Calculated properties

We ran DFT-r2SCAN on Sn6B3O9Br2Cl in R3 and found that its cell volume V (hexagonal axes) is 1202 Å³, its number of formula units Z is 3 and its volume per atom is 19.08 Å³. We ran optB88-vdW on InSnSe in #166 and found that its cell volume V (hexagonal axes, 18 atoms) is 591.2 Å³.